Computed values

r²SCAN gives Al₂In₅N₃P₄ (R3m) a crystal density of 4.796 g/cm³, an average nearest-neighbor distance of 2.270 Å, a lattice parameter a of 3.806 Å, a unit-cell edge length c of 65.75 Å and an average P-site bond length (4 nearest neighbors) of 2.411 Å. r²SCAN gives MgY₂La (Immm) a magnetic moment of 0.00 μB/atom. r²SCAN predicts that PrNiIn (P-62m) (remark: metallic, and in good metals electrons carry most of the heat) has a Pugh ratio (K/G) of 3.17, a longitudinal sound velocity vL of 3.81 km s⁻¹, a speed of sound (transverse waves) of 1.80 km s⁻¹, a mean sound speed of 2.02 km s⁻¹, a TD of 216 K and a theoretical minimum κL of 0.53 W/(m·K). r²SCAN predicts that VTi₂C₃ (Immm) has an average Bader charge of Ti of 1.78 e, an average Bader charge of V of 1.64 e and an average Bader charge of C of -1.73 e. HSE06, on the structure from r2SCAN+U, of the electrons alone, at long wavelengths gives Fe₂GeO₅ (P-1) a birefringence magnitude of 0.105 and a refraction index of 2.118. HSE06 predicts that AlSb (F-43m) has a calculated electronic band gap of 1.76 eV. In the lab, it shows a band gap of 1.6 eV (sphalerite, 298 K). r2SCAN+D4 gives V₆BaO₁₁ (P6₃/mmc) a magnetic moment of 0.56 μB/atom. PBEsol predicts that MgBaAsH (P4/nmm) has an orientationally averaged effective hole mass (harmonic average) of 0.399 m_e, a Hill-averaged shear modulus GH of 25.97 GPa, a modulus of elasticity (Hill average) of 63.60 GPa, an elastic stiffness constant C11 of 94.88 GPa and an elastic stiffness constant C12 of 15.01 GPa. r²SCAN gives GaSr₂Ge (Amm2) (in the Ca₂GaGe lattice) a DOS within ~0.2 eV of EF of 0.369 states/eV per atom, a mean Fermi velocity ⟨vF⟩ of 3.309 10⁵ m/s, a direction-averaged Drude plasma frequency of 2.189 eV and a (ρλ)_avg over directions of 38.57 10⁻¹⁶ Ω m². r²SCAN predicts that HfTiAs2Te2 (Imm2) has an As 4p orbital occupancy per atom of 3.6, a mean energy of the filled arsenic 4p states measured from the Fermi level of -3.20 eV, a Te 5s orbital occupancy per atom of 1.8, a mean energy of the filled tellurium 5s states measured from the Fermi level of -11.54 eV, a Te 5p orbital occupancy per atom of 4.2 and a mean energy of the filled tellurium 5p states measured from the Fermi level of -3.22 eV. r2SCAN+SOC predicts that holes in the valence band of BiAsTeSe₂ (R3m) (remark: The undoped crystal's own electrons and holes change the coefficient by 10 μV/K or more up to 10¹⁸ per cm³ at 300 K, up to 10¹⁹ at 600 K and up to 10²⁰ at 900 K, and the second set's often at heavier doping and lower temperature too. Those values, of which some even have their sign reversed, hang on the gap, and on giving electrons and holes the same relaxation time. r2SCAN usually makes a gap too narrow. HSE06 gives these bands a gap of 0.24 eV) has a maximum S²σ/τ at 300 K of 18 ×10¹⁰ W/(m K² s), a maximum S²σ/τ at 600 K of 43 ×10¹⁰ W/(m K² s) and a maximum S²σ/τ at 900 K of 73 ×10¹⁰ W/(m K² s). PBEsol predicts that Hf₃Y₄ (I4/mmm) ((001)-plane biaxial strain: +3%) (remark: doubtful: the average over energy may be far from the value at the Fermi level itself, and can even change the other way) has a DOS within ~0.2 eV of EF of 1.590 states/eV per atom. r²SCAN gives Sc5AuZn4 (P4/mmm) (remark: metallic, and in good metals electrons carry most of the heat) a Pugh ratio (K/G) of 1.73, a longitudinal sound velocity vL of 5.05 km s⁻¹, a speed of sound (transverse waves) of 2.89 km s⁻¹, a mean sound speed of 3.21 km s⁻¹, a TD of 360 K and a theoretical minimum κL of 0.86 W/(m·K). r2SCAN+rVV10 predicts that SnSb2O3Br2 (P21/m) has an E_hull of 77 meV per atom, a cohesive energy of 3.76 eV per atom, a crystal density of 4.92 g/cm³ and a heat of formation with spin-orbit effects included of -1.178 eV per atom. r2SCAN+rVV10 predicts that a MnPt (001)/InP (110) junction (remark: this method failed a lab check: work of separation) has an interface separation energy of 2.31 J/m2. r²SCAN predicts that AlMo4Se8 (F-43m) (remark: the magnetic order is undecided) has a largest site-resolved magnetic moment of 0.20 Bohr magnetons, a μ_0M_s of 0.04 T and a ferromagnetic stabilization energy relative to the lowest competing magnetic order of 1 meV per magnetic atom. r2SCAN+U predicts that PdNiLiO₄ (Imma) has an effective density of states in the valence band at 300 K of 7.5e+19 cm⁻³, a valence-band separation Ev1 − Ev2 within the VBM spin channel of 0.00 eV and a magnitude of the VBM offset between spin channels of 0.46 eV. vdW-DF2 gives Ti3C (R-3c) a DOS within ~0.2 eV of EF of 0.963 states/eV per atom. HSE06 predicts that Ag2U3S8 (C2/m) has a calculated electronic band gap of 0.34 eV. rVV10 predicts that TaSrSb₂ (R-3m) has a DOS within ~0.2 eV of EF of 0.725 states/eV per atom and a mean Fermi velocity ⟨vF⟩ of 3.242 10⁵ m/s. HSE06+SOC predicts that holes in the valence band of Bi₂O₃ (Pbcn) has a 300 K Seebeck coefficient when doped to 1e+18 carriers per cubic centimeter of 632 μV/K, a 300 K Seebeck coefficient when doped to 1e+19 carriers per cubic centimeter of 434 μV/K, a 300 K Seebeck coefficient when doped to 1e+20 carriers per cubic centimeter of 242 μV/K and a 300 K Seebeck coefficient when doped to 1e+21 carriers per cubic centimeter of 74 μV/K. r²SCAN gives Ag₂Cl₂F (Cc) a PDOS(EF) of silver 4d orbitals per eV per atom of Ag of 0.62, a PDOS(EF) of chlorine 3p orbitals per eV per atom of Cl of 0.58 and a PDOS(EF) of fluorine 2p orbitals per eV per atom of F of 0.21. r2SCAN+U predicts that PuRb₄F₁₀ (C2/m) has a modulus of the Pu atomic spin moment with SO coupling of 2.63 Bohr magnetons. r2SCAN+rVV10 predicts that Bi₂AgSbS₅ (Cmc2₁) has an Ag 4d orbital occupancy per atom of 9.8, an Ag 4d-band center vs. VBM (occupied states) of -3.39 eV, a Bi 6s orbital occupancy per atom of 1.9, a Bi 6s-band center vs. VBM (occupied states) of -10.67 eV, a Bi 6p orbital occupancy per atom of 2.2 and a Sb 5s orbital occupancy per atom of 1.9. r²SCAN predicts that AuSm₃O₆ (P-1) has a shear modulus of elasticity of 59.8 GPa, an elastic modulus of 157 GPa, a Poisson's coefficient ν of 0.32, a crystal density of 8.55 g/cm³, a bulk modulus −V(∂P/∂V) of 136 GPa and a universal elastic anisotropy index of 0.87. r²SCAN predicts that Pt₂Zr₄N (Fd-3m) has an equilibrium volume at 300 K of 17.61 Å³/atom, a mass density at 300 K of 10.36 g/cm³, a bulk modulus without zero-point or thermal effects of 182 GPa and a bulk modulus (0 K) of 180 GPa. r2SCAN+SOC predicts that WV₂O₈ (Cm) has an undoped thermopower at 900 K with ∇T along the direction of best electrical conduction of -770 μV/K, a zero-doping Seebeck coefficient at 900 K in the second most conductive principal direction of 1002 μV/K and an intrinsic Seebeck coefficient along the least conductive principal axis at 900 K of -429 μV/K. r2SCAN+rVV10 gives CuH3IO6·H2O (P212121) a Cu 3d orbital occupancy per atom of 9.2, a Cu 3d-band center vs. VBM (occupied states) of -1.98 eV, a H 1s orbital occupancy per atom of 0.3, a H 1s-band center vs. VBM (occupied states) of -7.44 eV, an I 5p orbital occupancy per atom of 1.5 and an I 5p-band center vs. VBM (occupied states) of -7.69 eV. r²SCAN predicts that MgSc₃O (Cm) has an imaginary part of the dielectric constant due to interband transitions at 3 eV of 8.0 and an imaginary part of the dielectric constant due to interband transitions at 5 eV of 6.0. r²SCAN gives Na2NiBr5 (I4mm) (remark: doubtful: it relaxed to a cell whose proportions differ from the given one's by over 8%; without LO-TO splitting) a highest optical phonon frequency at Γ of 278 cm⁻¹. r2SCAN+U gives RhCe₄Br₅ (C2/m) a PDOS(EF) of cerium 5d orbitals per eV per atom of Ce of 0.54, a PDOS(EF) of cerium 4f orbitals per eV per atom of Ce of 0.081, a PDOS(EF) of rhodium 4d orbitals per eV per atom of Rh of 0.054 and a PDOS(EF) of bromine 4p orbitals per eV per atom of Br of 0.023. r²SCAN gives Al₃Pt₄Sr₂Si (P-4m2) a density of states at the Fermi energy including spin-orbit interaction of 0.49 per eV per atom.